When the β-Ga2O3(100)–WIr interface is calculated with r²SCAN, the interfacial energy σ is 2.08 J m⁻². When NaOH·H2O (space group Pbca, #61) is calculated with HSE06, the calculated E_g is 6.2 eV. When Sc4Ir7Si6 (space group Im-3m) is calculated with r²SCAN, the single-axis rms displacement u_rms (Sc, 298 K) is 0.089 Å, the single-axis rms displacement u_rms (Ir, 298 K) is 0.055 Å and the single-axis rms displacement u_rms (Si, 298 K) is 0.065 Å. We ran derived from HSE06, and from the study of self-trapping (r²SCAN, with the carrier's self-interaction removed), with any spin-orbit correction on GeSiO4 (space group I-4) and found that its calculated bandgap with any SOC correction, minus the depth of the hole polaron level is 4.43 eV. We ran r²SCAN on FeNi2ZnN (space group P4/mmm, #123) and found that its closest Fe–N contact distance is 1.88 Å, its closest Ni–N contact distance is 1.88 Å and its closest Ni–Zn contact distance is 2.66 Å. We ran r²SCAN+U+rVV10 shifted to the HSE06 gap on RbTlCoBr4 (space group P2_1/m, #11) and found that its direct optical absorption onset E_onset at 1 μm⁻¹ is 4.03 eV, its calculated excess of the optical onset over the energy gap is 0.07 eV, its direct optical absorption onset E_onset at 10 μm⁻¹ is 4.77 eV, its coefficient of direct absorption for 589 nm light is 0.00 per μm and its theoretical maximum power conversion efficiency of a 0.5 μm thick solar cell from direct absorption is 0.0 %. We ran r²SCAN on Mg2PtIn (space group P4/mmm, #123) and found that its ε_2 at 3 eV excluding the intraband (Drude) term is 11 and its ε_2 at 5 eV excluding the intraband (Drude) term is 3.7. We ran r²SCAN+rVV10 with HSE06 band edges on F-43m AlAs(110) on Ia-3 Lu2O3(110) and found that its VBO (AlAs relative to Lu2O3) is 2.29 eV and its CBO (AlAs relative to Lu2O3) is -1.45 eV. We ran r²SCAN on Pd4Cu3Ag2 (space group C2/m, #12) and found that its color coordinate L* is 81, its CIELAB red-green coordinate a* is 0.00, its b* is 5 and its chroma C* is 5. When electrons as charge carriers in Sr6SnO8 (space group Fm-3m, #225) is calculated with HSE06 + SOC, the thermoelectric power at 300 K and a carrier density of 1e+18 cm⁻³ is -376 μV K⁻¹, the thermoelectric power at 300 K and a carrier density of 1e+19 cm⁻³ is -188 μV K⁻¹ and the thermoelectric power at 300 K and a carrier density of 1e+20 cm⁻³ is -56 μV K⁻¹. When BaCaFe4O7 (space group Cc, #9) is calculated with r²SCAN+U, the √⟨u_a²⟩ of Fe at 298 K is 0.095 Å, the rms displacement of Fe along the b axis at 298 K is 0.095 Å, the rms vibrational amplitude of iron in the c direction at 298 K is 0.094 Å, the √⟨u_a²⟩ of O at 298 K is 0.115 Å, the rms displacement of O along the b axis at 298 K is 0.114 Å and the rms vibrational amplitude of oxygen in the c direction at 298 K is 0.129 Å. We ran r²SCAN on GdUIr2 (space group P2_1/m, #11) and found that its V/N is 21 Å^3/atom. We ran PET-OMAD-S (machine-learned potential) on MnP-type PdSi (space group Pnma) (-1% biaxial strain in the (001) plane) and found that its softest optical mode frequency at q = 0 (negative if unstable) is 96.53 cm⁻¹. We ran r²SCAN on La2Ga7Al (space group P-4m2) and found that its G is 25.9 GPa, its elastic modulus is 69.5 GPa, its Poisson's ratio is 0.34, its density is 6.45 g/cc, its B is 72.1 GPa and its Ranganathan–Ostoja-Starzewski anisotropy index is 2.8. We ran r²SCAN on DyFe6Ge6 (space group Cmcm, #63) and found that its avg. Bader charge (Dy) is 1.48 e, its avg. Bader charge (Fe) is 0.15 e and its avg. Bader charge (Ge) is -0.39 e. When Fe2MnGa (space group Fm-3m) is calculated with rev-vdW-DF2, the formation enthalpy is -0.1 eV per atom. We ran HSE06 on the (As_Ga–Si_Ga) defect complex in zinc blende GaAs (space group F-43m, #216) and found that its binding energy E_b (energy cost of separating the pair) for p-type limit, E_F = E_v is -0.56 eV, its binding energy E_b (energy cost of separating the pair) for E_F = E_v + E_g/2 is -0.06 eV, its binding energy E_b (energy cost of separating the pair) for n-type limit, E_F = E_c is 0.12 eV and its binding energy E_b (energy cost of separating the pair) for neutral defects is 0.12 eV. We ran r²SCAN shifted to the HSE06 gap on MgGa2O4 (space group Cm, #8) and found that its direct optical absorption onset E_onset at 1 μm⁻¹ is 4.65 eV, its calculated excess of the optical onset over the energy gap is 0.19 eV, its direct optical absorption onset E_onset at 10 μm⁻¹ is 5.56 eV, its coefficient of direct absorption for 589 nm light is 0.00 per μm and its theoretical maximum power conversion efficiency of a 0.5 μm thick solar cell from direct absorption is 0.0 %. We ran r²SCAN+rVV10 on (O2)SnF5 (space group C2, #5) and found that its smallest oxygen–oxygen separation d_min is 1.14 Å and its closest Sn–F contact distance is 1.92 Å. When Sr4Pd4Al (space group P42/n) is calculated with r²SCAN, the real part of the dielectric function at 633 nm is -5.3 and the imaginary part of the dielectric constant at a wavelength of 633 nm is 11. When Mg3Ag13 (space group P4mm, #99) is calculated with r²SCAN, the formation enthalpy is -0.1 eV per atom. We ran r²SCAN on the (101) face of Si2BAs (space group I-42d, #122) and found that its surface formation energy is 1.6 J m⁻². We ran r²SCAN on ordered Hf0.5Zr0.5Rh (space group Cmcm, #63) and found that its ε_2 at 3 eV excluding the intraband (Drude) term is 13 and its ε_2 at 5 eV excluding the intraband (Drude) term is 14. When electrons as charge carriers in SnP2O7 (space group P-1, #2) is calculated with HSE06 + SOC, the maximum PF/τ at 300 K is 3.3 ×10¹⁰ W/(m K² s), the maximum PF/τ at 600 K is 8.8 ×10¹⁰ W/(m K² s) and the maximum PF/τ at 900 K is 15 ×10¹⁰ W/(m K² s).